Simulation summary

r²SCAN run on Hf2AlSn3 (Amm2) finished: energy above the ground-state hull = 45 meV/atom, cohesive energy (E_coh) = 4.63 eV/atom, density of states at the Fermi energy = 0.27 per eV per atom, band-structure Sommerfeld coefficient γ_band = 3.90 mJ/(mol K²), mass per unit volume = 9.60 g/cm³, formation energy with SOC = -0.282 eV/atom
r²SCAN run on tetragonal CrFeNi6 intermetallic (#123) finished: energy above the ground-state hull = 20 meV/atom, cohesive energy (E_coh) = 4.56 eV/atom, density of states at the Fermi energy = 0.93 per eV per atom, band-structure Sommerfeld coefficient γ_band = 17.52 mJ/(mol K²), mass per unit volume = 8.70 g/cm³
r²SCAN run on hexagonal molybdenum nickel arsenide (MoNiAs) (#189) finished: energy above the ground-state hull = 47 meV/atom, cohesive energy (E_coh) = 4.59 eV/atom, density of states at the Fermi energy = 0.82 per eV per atom, band-structure Sommerfeld coefficient γ_band = 5.82 mJ/(mol K²), mass per unit volume = 9.51 g/cm³
r²SCAN run on tetragonal La2MgAu3Ga4 intermetallic (#115) finished: energy above the ground-state hull = 35 meV/atom, cohesive energy (E_coh) = 3.84 eV/atom, density of states at the Fermi energy = 0.43 per eV per atom, band-structure Sommerfeld coefficient γ_band = 10.2 mJ/(mol K²), mass per unit volume = 9.22 g/cm³, formation energy with SOC = -0.748 eV/atom
r²SCAN run on monoclinic Pd2Ni2TiZr2As4 (#6) finished: energy above the ground-state hull = 44 meV/atom, cohesive energy (E_coh) = 4.92 eV/atom, density of states at the Fermi energy = 0.20 per eV per atom, band-structure Sommerfeld coefficient γ_band = 5.3 mJ/(mol K²), mass per unit volume = 7.82 g/cm³
r²SCAN run on tetragonal Hf12TiAl3 intermetallic (#123) finished: energy above the ground-state hull = 42 meV/atom, cohesive energy (E_coh) = 5.89 eV/atom, density of states at the Fermi energy = 0.94 per eV per atom, band-structure Sommerfeld coefficient γ_band = 35.5 mJ/(mol K²), mass per unit volume = 11.52 g/cm³, formation energy with SOC = -0.155 eV/atom
r2SCAN+rVV10 run on monoclinic barium palladium arsenide (Ba2PdAs2) (#12) finished: energy above the ground-state hull = 32 meV/atom, cohesive energy (E_coh) = 4.14 eV/atom, density of states at the Fermi energy = 0.47 per eV per atom, band-structure Sommerfeld coefficient γ_band = 5.55 mJ/(mol K²), mass per unit volume = 6.17 g/cm³
r²SCAN run on V6PtIn (Pm-3) finished: energy above the ground-state hull = 100 meV/atom, cohesive energy (E_coh) = 4.71 eV/atom, density of states at the Fermi energy = 0.97 per eV per atom, band-structure Sommerfeld coefficient γ_band = 18.40 mJ/(mol K²), mass per unit volume = 8.76 g/cm³, formation energy with SOC = -0.207 eV/atom
r²SCAN run on orthorhombic perovskite NbSrO3 finished: energy above the ground-state hull = 0.0 meV/atom, cohesive energy (E_coh) = 6.45 eV/atom, density of states at the Fermi energy = 0.26 per eV per atom, band-structure Sommerfeld coefficient γ_band = 3.05 mJ/(mol K²), mass per unit volume = 5.80 g/cm³
r²SCAN run on CaIrZn3 (P4/nmm) finished: energy above the ground-state hull = 39 meV/atom, cohesive energy (E_coh) = 3.09 eV/atom, density of states at the Fermi energy = 0.42 per eV per atom, band-structure Sommerfeld coefficient γ_band = 4.90 mJ/(mol K²), mass per unit volume = 7.40 g/cm³, formation energy with SOC = -0.360 eV/atom
r²SCAN run on Y2Ir3Ge (P63/mmc) finished: energy above the ground-state hull = 56 meV/atom, cohesive energy (E_coh) = 6.47 eV/atom, density of states at the Fermi energy = 0.60 per eV per atom, band-structure Sommerfeld coefficient γ_band = 8.52 mJ/(mol K²), mass per unit volume = 12.87 g/cm³, formation energy with SOC = -0.879 eV/atom
r²SCAN run on tetragonal cobalt nickel indium carbide (Co2NiInC) (#123) finished: energy above the ground-state hull = 147 meV/atom, cohesive energy (E_coh) = 4.77 eV/atom, density of states at the Fermi energy = 0.55 per eV per atom, band-structure Sommerfeld coefficient γ_band = 6.50 mJ/(mol K²), mass per unit volume = 8.95 g/cm³
r²SCAN run on Sr2Pd3Al9 (C2/c) finished: energy above the ground-state hull = 3 meV/atom, cohesive energy (E_coh) = 4.04 eV/atom, density of states at the Fermi energy = 0.18 per eV per atom, band-structure Sommerfeld coefficient γ_band = 5.9 mJ/(mol K²), mass per unit volume = 4.86 g/cm³
r²SCAN run on rhombohedral Sc4CoRh2Pd intermetallic (#166) finished: energy above the ground-state hull = 30 meV/atom, cohesive energy (E_coh) = 5.30 eV/atom, density of states at the Fermi energy = 0.40 per eV per atom, band-structure Sommerfeld coefficient γ_band = 7.44 mJ/(mol K²), mass per unit volume = 6.84 g/cm³
r²SCAN run on orthorhombic yttrium zinc sulfide (Y4ZnS2) (#63) finished: energy above the ground-state hull = 1 meV/atom, cohesive energy (E_coh) = 4.84 eV/atom, density of states at the Fermi energy = 0.74 per eV per atom, band-structure Sommerfeld coefficient γ_band = 12.25 mJ/(mol K²), mass per unit volume = 4.76 g/cm³
r²SCAN run on hexagonal U3NiRu2Al3 intermetallic (#189) finished: energy above the ground-state hull = 47 meV/atom, cohesive energy (E_coh) = 5.41 eV/atom, density of states at the Fermi energy = 0.41 per eV per atom, band-structure Sommerfeld coefficient γ_band = 8.73 mJ/(mol K²), mass per unit volume = 10.74 g/cm³, formation energy with SOC = -0.512 eV/atom
r²SCAN run on orthorhombic strontium manganese phosphide (SrMn5P3) (#63) finished: energy above the ground-state hull = 66 meV/atom, cohesive energy (E_coh) = 3.79 eV/atom, density of states at the Fermi energy = 0.35 per eV per atom, band-structure Sommerfeld coefficient γ_band = 7.56 mJ/(mol K²), mass per unit volume = 5.24 g/cm³
r²SCAN run on tetragonal CaLa intermetallic (#129) finished: energy above the ground-state hull = 14 meV/atom, cohesive energy (E_coh) = 2.99 eV/atom, density of states at the Fermi energy = 1.02 per eV per atom, band-structure Sommerfeld coefficient γ_band = 4.82 mJ/(mol K²), mass per unit volume = 3.62 g/cm³
r²SCAN run on tetragonal Mg3Pd4Al intermetallic (#139) finished: energy above the ground-state hull = 0.0 meV/atom, cohesive energy (E_coh) = 3.92 eV/atom, density of states at the Fermi energy = 0.37 per eV per atom, band-structure Sommerfeld coefficient γ_band = 6.96 mJ/(mol K²), mass per unit volume = 7.15 g/cm³
r2SCAN+U run on rhombohedral rubidium calcium plutonium oxide (Rb4CaPu3O8) (#166) finished: energy above the ground-state hull = 0.0 meV/atom, density of states at the Fermi energy = 0.28 per eV per atom, band-structure Sommerfeld coefficient γ_band = 10.4 mJ/(mol K²), mass per unit volume = 7.14 g/cm³, N(E_F) with SOC = 0.38 per eV per atom
r²SCAN run on rhombohedral tungsten carbide (W9C4) (#155) finished: energy above the ground-state hull = 119 meV/atom, cohesive energy (E_coh) = 7.85 eV/atom, density of states at the Fermi energy = 0.39 per eV per atom, band-structure Sommerfeld coefficient γ_band = 11.8 mJ/(mol K²), mass per unit volume = 17.06 g/cm³, formation energy with SOC = 0.031 eV/atom
r²SCAN run on cubic palladium telluride (Pd13Te3) (#227) finished: energy above the ground-state hull = 9 meV/atom, cohesive energy (E_coh) = 3.97 eV/atom, density of states at the Fermi energy = 0.54 per eV per atom, band-structure Sommerfeld coefficient γ_band = 20.3 mJ/(mol K²), mass per unit volume = 11.22 g/cm³, formation energy with SOC = -0.206 eV/atom
r²SCAN run on CaPt2In (P63/mmc) finished: energy above the ground-state hull = 84 meV/atom, cohesive energy (E_coh) = 4.78 eV/atom, density of states at the Fermi energy = 0.39 per eV per atom, band-structure Sommerfeld coefficient γ_band = 3.68 mJ/(mol K²), mass per unit volume = 11.13 g/cm³, formation energy with SOC = -0.772 eV/atom
r²SCAN run on tetragonal tantalum ruthenium silicide (TaRu3Si2) (#123) finished: energy above the ground-state hull = 36 meV/atom, cohesive energy (E_coh) = 6.61 eV/atom, density of states at the Fermi energy = 0.55 per eV per atom, band-structure Sommerfeld coefficient γ_band = 7.74 mJ/(mol K²), mass per unit volume = 11.14 g/cm³, formation energy with SOC = -0.584 eV/atom
r²SCAN run on hexagonal cerium silicide (Ce5Si3) (#193) finished: energy above the ground-state hull = 30 meV/atom, cohesive energy (E_coh) = 4.84 eV/atom, density of states at the Fermi energy = 1.13 per eV per atom, band-structure Sommerfeld coefficient γ_band = 21.36 mJ/(mol K²), mass per unit volume = 5.95 g/cm³; vs experiment: Ce5Si3 (I4/mcm): Sommerfeld coefficient = 1248 mJ/(mol K²) (low-temperature value), density = 6.079 g/cm³ (X-ray)
r²SCAN run on monoclinic La3Ir4Al7 intermetallic (#12) finished: energy above the ground-state hull = 79 meV/atom, cohesive energy (E_coh) = 5.50 eV/atom, density of states at the Fermi energy = 0.49 per eV per atom, band-structure Sommerfeld coefficient γ_band = 16.2 mJ/(mol K²), mass per unit volume = 8.48 g/cm³, formation energy with SOC = -0.814 eV/atom
r²SCAN run on monoclinic Pd2Au8In intermetallic (#12) finished: energy above the ground-state hull = 59 meV/atom, cohesive energy (E_coh) = 3.57 eV/atom, density of states at the Fermi energy = 0.33 per eV per atom, band-structure Sommerfeld coefficient γ_band = 8.7 mJ/(mol K²), mass per unit volume = 16.63 g/cm³, formation energy with SOC = -0.118 eV/atom
r²SCAN run on cubic TaCrMnGa intermetallic (#216) finished: energy above the ground-state hull = 97 meV/atom, cohesive energy (E_coh) = 4.49 eV/atom, density of states at the Fermi energy = 0.03 per eV per atom, band-structure Sommerfeld coefficient γ_band = 0.28 mJ/(mol K²), mass per unit volume = 10.82 g/cm³, formation energy with SOC = -0.112 eV/atom
r²SCAN run on monoclinic lithium yttrium scandium sulfide (Li2YSc3S6) (#12) finished: energy above the ground-state hull = 6 meV/atom, cohesive energy (E_coh) = 5.19 eV/atom, density of states at the Fermi energy = 0.38 per eV per atom, band-structure Sommerfeld coefficient γ_band = 10.7 mJ/(mol K²), mass per unit volume = 3.23 g/cm³
r²SCAN run on trigonal ScPd3Ga2 intermetallic (#164) finished: energy above the ground-state hull = 44 meV/atom, cohesive energy (E_coh) = 4.45 eV/atom, density of states at the Fermi energy = 0.40 per eV per atom, band-structure Sommerfeld coefficient γ_band = 5.64 mJ/(mol K²), mass per unit volume = 8.99 g/cm³
r²SCAN run on tetragonal Fe2CoPt4Cu intermetallic (#99) finished: energy above the ground-state hull = 53 meV/atom, cohesive energy (E_coh) = 5.34 eV/atom, density of states at the Fermi energy = 0.63 per eV per atom, band-structure Sommerfeld coefficient γ_band = 11.84 mJ/(mol K²), mass per unit volume = 15.43 g/cm³, formation energy with SOC = -0.244 eV/atom
r²SCAN run on rhombohedral Y4GeS3 (#166) finished: energy above the ground-state hull = 61 meV/atom, cohesive energy (E_coh) = 5.63 eV/atom, density of states at the Fermi energy = 0.26 per eV per atom, band-structure Sommerfeld coefficient γ_band = 4.96 mJ/(mol K²), mass per unit volume = 4.86 g/cm³